1. Sr7Ge2Te2S7 (P3m1): r2SCAN calculated Kane energy of the transition across the least direct gap 6.73 eV
2. monoclinic CuZn$_{4}$P$_{3}$ (Cm): r2SCAN formation energy -0.2 eV per atom